Calculated properties

DFT-r2SCAN gives Ga₃V₄Nb₂C₃ [No. 15] a unit cell volume of 603.4 Å³, a number of formula units Z of 4 and a volume per atom of 12.57 Å³.
MACE-MPA-0 (machine-learned potential) predicts that Cu₂MgSiTe₃S [No. 7] has a unit cell volume of 418.7 Å³ and a number of atoms in the cell of 16.
vdW-DF-C09 gives SiSn [No. 8] a unit cell volume of 438.2 Å³ and a number of formula units Z of 8.
DFT-PBE gives Al₂Cu₃Fe [No. 62] a unit cell volume of 306.5 Å³ and a number of formula units Z of 4.
r2SCAN+rVV10 gives ZnInAsTe [R3m] a unit cell volume (hexagonal axes, 12 atoms) of 338.2 Å³.
HSE06+D3 gives SnGeI₄ [No. 10] a unit cell volume of 217.7 Å³ and a number of formula units Z of 1.
PET-OMat-S (machine-learned potential) predicts that Au₄NbMg₃ [No. 123] has a unit cell volume (8 atoms) of 142.8 Å³.
DFT-r2SCAN gives Li2NaNbSe4 [I-42m] (remark: doubtful: it relaxed to a cell whose proportions differ from the given one's by over 8%) a unit cell volume of 401.6 Å³ and a number of atoms in the cell of 16.
DFT-PBEsol gives YScN2 [C2/m] a unit cell volume of 204.3 Å³ and a number of formula units Z of 4.
DFT-r2SCAN gives Al₂InN₂As [No. 156] a unit cell volume of 182.6 Å³ and a number of atoms in the cell of 12.
Hartree-Fock predicts that ordered Mg₀.₂₅Zn₀.₂₅Cd₀.₂₅Hg₀.₂₅Se [No. 82] has a unit cell volume of 460.3 Å³, a number of atoms in the cell of 16 and a volume per atom of 28.77 Å³.
DFT-PBEsol predicts that ordered Mg₀.₈Cd₀.₂Se [No. 160] has a unit cell volume (hexagonal axes, 30 atoms) of 797.1 Å³.
WC predicts that Al₃RhS₆ [No. 148] has a unit cell volume (hexagonal axes, Z = 3) of 520.0 Å³ and a volume per atom of 17.33 Å³.
DFT-r2SCAN predicts that InAg₂ [No. 63] has a unit cell volume (12 atoms) of 227.3 Å³.
r2SCAN+U gives CoIBr [No. 9] a unit cell volume of 422.3 Å³, a number of atoms in the cell of 12 and a volume per atom of 35.19 Å³.
SOGGA gives Rh₃Ru₃Ta₂ [No. 6] a unit cell volume of 113.3 Å³ and a number of atoms in the cell of 8.
DFT-r2SCAN predicts that RuPdCaSi₂ [No. 22] has a unit cell volume (20 atoms) of 337.9 Å³ and a volume per atom of 16.90 Å³.
HISS gives SnAg₅ [No. 10] a unit cell volume (6 atoms) of 111.1 Å³.
DFT-PBEsol predicts that Zn₃Mg₂S₅ [No. 139] has a unit cell volume of 329.0 Å³ and a number of formula units Z of 2.
BEEF-vdW gives MoF₅ (molybdenum pentafluoride) [No. 15] a unit cell volume (24 atoms) of 365.1 Å³.
DFT-r2SCAN gives InTi₂B [No. 194] a unit cell volume (Z = 2) of 129.7 Å³.
DFT-PBE predicts that B2 TiPd has a unit cell volume (2 atoms) of 32.02 Å³.
HISS gives GaIn₄AsSb₄ [No. 160] a unit cell volume (hexagonal axes) of 955.2 Å³ and a number of formula units Z of 3.
LAK predicts that BeNaP [No. 62] has a unit cell volume of 175.3 Å³, a number of formula units Z of 4 and a volume per atom of 14.61 Å³.
r2SCAN+rVV10 predicts that Rb3Bi2PuS6 [C2/m] has a unit cell volume of 681.6 Å³, a number of formula units Z of 2 and a volume per atom of 28.40 Å³.
DFT-r2SCAN predicts that WSi₂N₄ [No. 194] has a unit cell volume of 146.4 Å³, a number of formula units Z of 2 and a volume per atom of 10.46 Å³.
DFT-PBEsol predicts that Mo₃Ta₃Ge₂Si [No. 189] has a unit cell volume of 138.5 Å³, a number of formula units Z of 1 and a volume per atom of 15.39 Å³.
DFT-r2SCAN predicts that Mg4ZnS5 [I4/m] has a unit cell volume (20 atoms) of 345.4 Å³ and a volume per atom of 17.27 Å³.
optB88-vdW predicts that IrNb₂ZrSi₄ [No. 6] has a unit cell volume of 126.9 Å³ and a number of formula units Z of 1.
DFT-PBEsol predicts that spinel Cr₂CuSe₄ has a unit cell volume (56 atoms) of 1069 Å³.
DFT (LDA) predicts that TiTaSi₂ [No. 65] has a unit cell volume of 116.6 Å³ and a number of atoms in the cell of 8.
MACE-MPA-0 (machine-learned potential) predicts that Ag₂Te (silver telluride) [No. 139] has a unit cell volume of 152.2 Å³ and a number of atoms in the cell of 6.